Task: estimate the DFT (r2SCAN) result for YRhAu2 [I4/mmm].
Answer: unit-cell volume (Z = 2) 145.3 Å³ and volume per atom 18.16 Å³

Q: What does SevenNet-0 (machine-learned potential) give for Tl6WO12 [R-3]?
A: The volume of the unit cell (hexagonal axes) is 815.2 Å³ and the number of formula units Z is 3.